Computed values

crystal & space group & functional & cell volume V [Å³] & number of atoms in the cell & volume per atom [Å³] \\
\hline
LaYAg2O2 & Imma & DFT (PBEsol) & 460.2 & 24 & 19.18 \\